We ran r2SCAN-L on SrMg2V2O8 (R3m) and found that its unit cell volume (hexagonal axes, 39 atoms) is 486.6 Å³. We ran rVV10 on GeBi3SbS7 (P3m1) and found that its cell volume V is 306.0 Å³ and its number of formula units Z is 1. When Ir3PtAl4 (P4/mmm) is calculated with r²SCAN, the unit-cell volume is 109.7 Å³ and the number of formula units Z is 1. When ordered Hf0.5Ti0.5O2 (Pnc2) is calculated with r²SCAN, the unit cell volume is 135.1 Å³ and the number of atoms in the cell is 12. We ran SevenNet-0 (machine-learned potential) on orthorhombic LaScO3 (Pnma) and found that its unit cell volume (Z = 4) is 271.5 Å³. When PbGe5 (Imm2) is calculated with LDA, the conventional cell volume (12 atoms) is 289.3 Å³ and the volume per atom is 24.11 Å³. We ran r2SCAN+rVV10 on La2CdCl8 (C2/m) and found that its unit-cell volume is 585.9 Å³ and its number of formula units Z is 2. We ran HSE06 on orthorhombic WO2 (Pnma) and found that its volume of the conventional unit cell (Z = 12) is 389.2 Å³. We ran PBE+U on CsNiF4 (P4/n) and found that its unit cell volume is 393.4 Å³ and its number of formula units Z is 4. When Sc5Ge3 (P63/mcm) is calculated with MACE-MPA-0 (a learned potential that was trained on PBE), at its own relaxed structure and not DFT's, the cell volume (16 atoms) is 325.1 Å³ and the volume per atom is 20.32 Å³. When La6AgSn (I4/mmm) is calculated with r²SCAN, the unit-cell volume (Z = 2) is 521.8 Å³ and the volume per atom is 32.61 Å³. We ran vdW-DF-C09 on Sn2TiS4TeSe (Cm) and found that its volume of the unit cell (Z = 2) is 435.7 Å³. When Ti4GaC2O (P-6m2) is calculated with HSE06, the volume of the conventional unit cell is 92.83 Å³ and the number of formula units Z is 1. When Cs2RbAu3As2 (R-3m) is calculated with r2SCAN+rVV10, the unit-cell volume (hexagonal axes, 24 atoms) is 764.2 Å³. We ran r²SCAN on CuAu-ordered Ga0.5Al0.5As (P-4m2) and found that its unit cell volume (4 atoms) is 91.28 Å³. When AuAg (P4/mmm) is calculated with PBE, the unit cell volume (Z = 1) is 35.48 Å³. When chalcopyrite MgSnP2 is calculated with r²SCAN, the unit-cell volume (Z = 4) is 400.3 Å³. We ran MACE-MPA-0 (machine-learned potential) on Fe5Co3 (I4/mmm) and found that its conventional cell volume (Z = 2) is 187.4 Å³. We ran r²SCAN on AgCdHgGaTe4 (I-4) and found that its cell volume V (16 atoms) is 528.0 Å³. When ordered HfS0.5Se1.5 (P-1) is calculated with rVV10, the cell volume (12 atoms) is 308.6 Å³ and the volume per atom is 25.72 Å³. When AgMn2(PO4)2 (P-1) is calculated with r2SCAN+U, the volume of the unit cell is 326.8 Å³, the number of formula units Z is 2 and the volume per atom is 12.57 Å³. We ran r²SCAN on LiPbSn (P63/mmc) and found that its unit-cell volume is 157.4 Å³ and its number of atoms in the cell is 6. We ran r²SCAN on InGa2B2Sb5 (R3m) and found that its cell volume V (hexagonal axes) is 768.3 Å³ and its number of formula units Z is 3. We ran r²SCAN on Fr2NiF6 (Fm-3m) and found that its unit cell volume is 745.1 Å³ and its number of formula units Z is 4.